DFT results

We ran the Bethe-Salpeter equation (on r2SCAN's bands, from G0W0's gap), with any spin-orbit correction on Al3Sr2O6 in #217 (gap: G0W0) and found that its optical gap (first bright exciton, SOC-corrected) is 1.72 eV.